Simulation summary

* Ni7RhPt2 (P-1, triclinic): r2SCAN magnetisation 0.65 T, spin polarisation at Fermi level -65 %
* Cu2MgSiSe4 (I-4, tetragonal): r2SCAN bulk modulus 65 GPa
* MnAl5 (P-62m, hexagonal): r2SCAN electrons per atom (filled shells, Mn 3d) 5.9, band centre from the Fermi level (filled shells, Mn 3d) -2.32 eV, electrons per atom (filled shells, Al 3p) 2.2, band centre from the Fermi level (filled shells, Al 3p) -4.42 eV
* cubic Ir (110) deposited on monoclinic ScAl3N4 (010) [wurtzite (11-20)]: r2SCAN+rVV10 shortest distance across 1.99 Å, interface dipole 1.37 eV
* Y3Pd2Si3 (Cmcm): r2SCAN elastic constant (C44) 63.1 GPa, elastic constant (C55) 65.0 GPa, elastic constant (C66) 69.8 GPa
* In3GeO6 (Cmc2_1, orthorhombic): r2SCAN with spin–orbit coupling (remark: The undoped crystal's own electrons and holes change the coefficient by 10 μV/K or more up to 10²¹ per cm³ at 300 K, up to 10²¹ at 600 K and up to 10²¹ at 900 K, and the second set's often at heavier doping and lower temperature too. Those values, of which some even have their sign reversed, hang on the overlap, and on giving electrons and holes the same relaxation time. r2SCAN can close a real gap. HSE06 gives these bands no gap) undoped conductivity over relaxation time (c, 300 K) 240 ×10¹⁸ per Ω m s, undoped conductivity over relaxation time (c, 600 K) 240 ×10¹⁸ per Ω m s, undoped conductivity over relaxation time (c, 900 K) 240 ×10¹⁸ per Ω m s
* Ga2AlAs3 (I-4m2), +2.4% biaxial strain in the (001) plane: LDA (remark: without LO-TO splitting) highest zone-center phonon frequency 367 cm⁻¹
* dizirconium silicide (I4/mcm, tetragonal), T/K = 600: r2SCAN (remark: metallic, and in good metals electrons carry most of the heat; by r2SCAN, their part is 36 W/(m K) at 300 K; the lattice part leaves out scattering by electrons, so may be too high) lattice thermal conductivity (a) 16 W/(m K), lattice thermal conductivity (b) 16 W/(m K), lattice thermal conductivity (c) 17 W/(m K)
* GdTiSbO6 (P312, trigonal): r2SCAN quadrupole coupling size (Ti) 9.64 MHz, highest NQR line (Ti) 2.07 MHz, field gradient Vzz (Sb) 2.42 ×10²¹ V/m², field gradient's asymmetry (Sb) 0.00, quadrupole coupling size (Sb) 31.8 MHz, highest NQR line (Sb) 9.54 MHz
* TiPtAl (P-62c): r2SCAN colour CIELAB (L*) 79, colour CIELAB (a*) 4, colour CIELAB (b*) -1, colour CIELAB (C*) 4
* NbFe3 (Pm-3m, cubic), lattice parameters set to VFe3 values: PBEsol density of states within about 0.2 eV of the Fermi level 1.041 states/eV per atom, mean Fermi velocity 3.698 10⁵ m/s, spin polarisation near the Fermi level -35.28 %, shear modulus (Hill average) 138.3 GPa, Young's modulus (Hill average) 369.2 GPa, elastic constant C11 478.6 GPa
* CuSeF (Pmn2_1, orthorhombic): r2SCAN field gradient Vzz (Cu) 1.32 ×10²¹ V/m², field gradient's asymmetry (Cu) 0.95, quadrupole coupling size (Cu) 7.02 MHz, highest NQR line (Cu) 4.01 MHz, field gradient Vzz (Se) -29.6 ×10²¹ V/m², field gradient's asymmetry (Se) 0.48
* InUBr6 (R-3, rhombohedral): r2SCAN+U energy above hull 175 meV/atom, density 4.62 g/cm³
* weberite cadmium pyroantimonate: r2SCAN gap slope with pressure 44.0 meV/GPa, calculated gap slope with log volume -7.53 eV, calculated least direct gap slope with log volume -7.53 eV, hydrostatic bulk modulus 171 GPa
* CaGeSe2 (Pm, monoclinic): PBEsol lattice constant a 4.128 Å, lattice constant b 4.034 Å, lattice constant c 5.798 Å, density 4.655 g/cm³, mean distance to the nearest neighbour 2.701 Å, β of the conventional cell 90.71 °
* amorphous O57.14Al28.57Mg14.29, holes trapped by the film itself: HSE06 (remark: this method failed its lab check; a learned potential made the glass) standard deviation over sites of the transition level above valence band (+2/+1) 0.29 eV, standard deviation over sites of the transition level above valence band (+1/0) 0.19 eV, standard deviation over sites of the transition level above valence band (+2/0) 0.20 eV